Calculated properties

Task: estimate the r2SCAN+U result for WO$_{2}$ (tungsten dioxide) (space group P4$_{2}$/mnm).
Answer: vibrational Helmholtz free energy at 50 K 69 meV/atom, vibrational Helmholtz free energy at 100 K 67 meV/atom, vibrational Helmholtz free energy at 200 K 59 meV/atom, vibrational Helmholtz free energy at 298 K 44 meV/atom, vibrational Helmholtz free energy at 600 K -37 meV/atom and vibrational Helmholtz free energy at 1000 K -201 meV/atom

Task: estimate the r²SCAN result for BaTiTeO$_{6}$ (space group P$\bar{3}$1c).
Answer: vibrational Helmholtz free energy at 50 K 69 meV/atom, vibrational Helmholtz free energy at 100 K 66 meV/atom, vibrational Helmholtz free energy at 200 K 56 meV/atom, vibrational Helmholtz free energy at 298 K 39 meV/atom, vibrational Helmholtz free energy at 600 K -50 meV/atom and vibrational Helmholtz free energy at 1000 K -222 meV/atom

Task: estimate the r²SCAN result for CaV$_{2}$O$_{6}$ (calcium metavanadate) (space group C2/c).
Answer: vibrational Helmholtz free energy at 50 K 74 meV/atom, vibrational Helmholtz free energy at 100 K 71 meV/atom, vibrational Helmholtz free energy at 200 K 60 meV/atom, vibrational Helmholtz free energy at 298 K 42 meV/atom, vibrational Helmholtz free energy at 600 K -48 meV/atom and vibrational Helmholtz free energy at 1000 K -221 meV/atom

Task: estimate the r2SCAN+U result for Y$_{3}$VO$_{6}$ (space group R$\bar{3}$).
Answer: vibrational Helmholtz free energy at 50 K 61 meV/atom, vibrational Helmholtz free energy at 100 K 60 meV/atom, vibrational Helmholtz free energy at 200 K 52 meV/atom, vibrational Helmholtz free energy at 298 K 35 meV/atom, vibrational Helmholtz free energy at 600 K -51 meV/atom and vibrational Helmholtz free energy at 1000 K -223 meV/atom

Task: estimate the r2SCAN+rVV10 result for ZrRuI$_{6}$ (space group P31m).
Answer: vibrational Helmholtz free energy at 50 K 18 meV/atom, vibrational Helmholtz free energy at 100 K 10 meV/atom, vibrational Helmholtz free energy at 200 K -21 meV/atom, vibrational Helmholtz free energy at 298 K -63 meV/atom, vibrational Helmholtz free energy at 600 K -237 meV/atom and vibrational Helmholtz free energy at 1000 K -528 meV/atom

Task: estimate the r2SCAN+U result for inverse spinel NiFe2O4 (space group Imma).
Answer: vibrational Helmholtz free energy at 50 K 67 meV/atom, vibrational Helmholtz free energy at 100 K 67 meV/atom, vibrational Helmholtz free energy at 200 K 60 meV/atom, vibrational Helmholtz free energy at 298 K 45 meV/atom, vibrational Helmholtz free energy at 600 K -34 meV/atom and vibrational Helmholtz free energy at 1000 K -195 meV/atom

Q: What does r2SCAN+U give for CrSnO(BO3) (space group Pnma)?
A: The vibrational Helmholtz free energy at 50 K is 89 meV/atom, the vibrational Helmholtz free energy at 100 K is 88 meV/atom, the vibrational Helmholtz free energy at 200 K is 81 meV/atom, the vibrational Helmholtz free energy at 298 K is 67 meV/atom, the vibrational Helmholtz free energy at 600 K is -6 meV/atom and the vibrational Helmholtz free energy at 1000 K is -155 meV/atom.

Q: What does r²SCAN give for rhombohedral aluminum carbide (space group R$\bar{3}$m)?
A: The vibrational Helmholtz free energy at 50 K is 89 meV/atom, the vibrational Helmholtz free energy at 100 K is 88 meV/atom, the vibrational Helmholtz free energy at 200 K is 84 meV/atom, the vibrational Helmholtz free energy at 298 K is 74 meV/atom, the vibrational Helmholtz free energy at 600 K is 13 meV/atom and the vibrational Helmholtz free energy at 1000 K is -121 meV/atom.

Q: What does r²SCAN give for La(SO4)Cl (space group P21/c)?
A: The vibrational Helmholtz free energy at 50 K is 79 meV/atom, the vibrational Helmholtz free energy at 100 K is 76 meV/atom, the vibrational Helmholtz free energy at 200 K is 64 meV/atom, the vibrational Helmholtz free energy at 298 K is 45 meV/atom, the vibrational Helmholtz free energy at 600 K is -48 meV/atom and the vibrational Helmholtz free energy at 1000 K is -224 meV/atom.

Task: estimate the r2SCAN+rVV10 result for GdPdBi (space group F$\bar{4}$3m).
Answer: vibrational Helmholtz free energy at 50 K 19 meV/atom, vibrational Helmholtz free energy at 100 K 12 meV/atom, vibrational Helmholtz free energy at 200 K -16 meV/atom, vibrational Helmholtz free energy at 298 K -55 meV/atom, vibrational Helmholtz free energy at 600 K -221 meV/atom and vibrational Helmholtz free energy at 1000 K -501 meV/atom

Q: What does r²SCAN give for Han purple (BaCuSi$_{2}$O$_{6}$) (space group I4$_{1}$/acd)?
A: The vibrational Helmholtz free energy at 50 K is 82 meV/atom, the vibrational Helmholtz free energy at 100 K is 80 meV/atom, the vibrational Helmholtz free energy at 200 K is 70 meV/atom, the vibrational Helmholtz free energy at 298 K is 54 meV/atom, the vibrational Helmholtz free energy at 600 K is -29 meV/atom and the vibrational Helmholtz free energy at 1000 K is -192 meV/atom.

Q: What does r2SCAN+rVV10 give for K$_{2}$PrBr$_{5}$ (space group Pnma)?
A: The vibrational Helmholtz free energy at 50 K is 17 meV/atom, the vibrational Helmholtz free energy at 100 K is 10 meV/atom, the vibrational Helmholtz free energy at 200 K is -21 meV/atom, the vibrational Helmholtz free energy at 298 K is -62 meV/atom, the vibrational Helmholtz free energy at 600 K is -235 meV/atom and the vibrational Helmholtz free energy at 1000 K is -525 meV/atom.

Q: What does r2SCAN+U give for Mg$_{6}$CoMnO$_{8}$ (space group P4/mmm)?
A: The vibrational Helmholtz free energy at 50 K is 68 meV/atom, the vibrational Helmholtz free energy at 100 K is 67 meV/atom, the vibrational Helmholtz free energy at 200 K is 62 meV/atom, the vibrational Helmholtz free energy at 298 K is 49 meV/atom, the vibrational Helmholtz free energy at 600 K is -25 meV/atom and the vibrational Helmholtz free energy at 1000 K is -179 meV/atom.

Task: estimate the r²SCAN result for Zn$_{2}$AlCr$_{3}$Se$_{8}$ (space group R$\bar{3}$m).
Answer: vibrational Helmholtz free energy at 50 K 33 meV/atom, vibrational Helmholtz free energy at 100 K 30 meV/atom, vibrational Helmholtz free energy at 200 K 13 meV/atom, vibrational Helmholtz free energy at 298 K -15 meV/atom, vibrational Helmholtz free energy at 600 K -142 meV/atom and vibrational Helmholtz free energy at 1000 K -371 meV/atom

Task: estimate the r²SCAN result for NiFeS$_{4}$ (space group P2$_{1}$/c).
Answer: vibrational Helmholtz free energy at 50 K 53 meV/atom, vibrational Helmholtz free energy at 100 K 52 meV/atom, vibrational Helmholtz free energy at 200 K 43 meV/atom, vibrational Helmholtz free energy at 298 K 26 meV/atom, vibrational Helmholtz free energy at 600 K -66 meV/atom and vibrational Helmholtz free energy at 1000 K -245 meV/atom

Task: estimate the r²SCAN result for La$_{6}$WO$_{12}$ (space group R$\bar{3}$).
Answer: vibrational Helmholtz free energy at 50 K 53 meV/atom, vibrational Helmholtz free energy at 100 K 51 meV/atom, vibrational Helmholtz free energy at 200 K 39 meV/atom, vibrational Helmholtz free energy at 298 K 18 meV/atom, vibrational Helmholtz free energy at 600 K -84 meV/atom and vibrational Helmholtz free energy at 1000 K -277 meV/atom

Q: What does r²SCAN give for Rb2ZrF6 (space group P-3m1)?
A: The vibrational Helmholtz free energy at 50 K is 38 meV/atom, the vibrational Helmholtz free energy at 100 K is 33 meV/atom, the vibrational Helmholtz free energy at 200 K is 13 meV/atom, the vibrational Helmholtz free energy at 298 K is -18 meV/atom, the vibrational Helmholtz free energy at 600 K is -152 meV/atom and the vibrational Helmholtz free energy at 1000 K is -389 meV/atom.

Q: What does r²SCAN give for K3V5O14 (space group P31m)?
A: The vibrational Helmholtz free energy at 50 K is 69 meV/atom, the vibrational Helmholtz free energy at 100 K is 66 meV/atom, the vibrational Helmholtz free energy at 200 K is 53 meV/atom, the vibrational Helmholtz free energy at 298 K is 33 meV/atom, the vibrational Helmholtz free energy at 600 K is -64 meV/atom and the vibrational Helmholtz free energy at 1000 K is -247 meV/atom.

Q: What does r²SCAN give for AgPd$_{2}$S$_{3}$ (space group P$\bar{3}$m1)?
A: The vibrational Helmholtz free energy at 50 K is 36 meV/atom, the vibrational Helmholtz free energy at 100 K is 32 meV/atom, the vibrational Helmholtz free energy at 200 K is 14 meV/atom, the vibrational Helmholtz free energy at 298 K is -14 meV/atom, the vibrational Helmholtz free energy at 600 K is -141 meV/atom and the vibrational Helmholtz free energy at 1000 K is -370 meV/atom.

Q: What does r²SCAN give for HoAsS (space group Pnma)?
A: The vibrational Helmholtz free energy at 50 K is 31 meV/atom, the vibrational Helmholtz free energy at 100 K is 28 meV/atom, the vibrational Helmholtz free energy at 200 K is 9 meV/atom, the vibrational Helmholtz free energy at 298 K is -20 meV/atom, the vibrational Helmholtz free energy at 600 K is -152 meV/atom and the vibrational Helmholtz free energy at 1000 K is -387 meV/atom.

Q: What does r²SCAN give for Y$_{2}$Zn$_{17}$ (space group R$\bar{3}$m)?
A: The vibrational Helmholtz free energy at 50 K is 26 meV/atom, the vibrational Helmholtz free energy at 100 K is 21 meV/atom, the vibrational Helmholtz free energy at 200 K is 0.0 meV/atom, the vibrational Helmholtz free energy at 298 K is -33 meV/atom, the vibrational Helmholtz free energy at 600 K is -178 meV/atom and the vibrational Helmholtz free energy at 1000 K is -430 meV/atom.

Task: estimate the r²SCAN result for K$_{2}$SrZn$_{2}$O$_{4}$ (space group C2/m).
Answer: vibrational Helmholtz free energy at 50 K 45 meV/atom, vibrational Helmholtz free energy at 100 K 42 meV/atom, vibrational Helmholtz free energy at 200 K 27 meV/atom, vibrational Helmholtz free energy at 298 K 3 meV/atom, vibrational Helmholtz free energy at 600 K -112 meV/atom and vibrational Helmholtz free energy at 1000 K -322 meV/atom

Q: What does r²SCAN give for ordered FeSe$_{0.5}$S$_{1.5}$ (space group Pm)?
A: The vibrational Helmholtz free energy at 50 K is 54 meV/atom, the vibrational Helmholtz free energy at 100 K is 54 meV/atom, the vibrational Helmholtz free energy at 200 K is 46 meV/atom, the vibrational Helmholtz free energy at 298 K is 30 meV/atom, the vibrational Helmholtz free energy at 600 K is -59 meV/atom and the vibrational Helmholtz free energy at 1000 K is -234 meV/atom.

Task: estimate the r2SCAN+rVV10 result for Y$_{3}$In$_{3}$ZrTe$_{8}$ (space group R$\bar{3}$m).
Answer: vibrational Helmholtz free energy at 50 K 17 meV/atom, vibrational Helmholtz free energy at 100 K 9 meV/atom, vibrational Helmholtz free energy at 200 K -22 meV/atom, vibrational Helmholtz free energy at 298 K -65 meV/atom, vibrational Helmholtz free energy at 600 K -240 meV/atom and vibrational Helmholtz free energy at 1000 K -533 meV/atom